Simulation summary

| compound | symmetry | method | cell volume V (Z = 2) [Å³] |
|---|---|---|---|
| Ti$_{3}$SnO$_{8}$ | Cmmm, no. 65 | r2SCAN | 259.9 |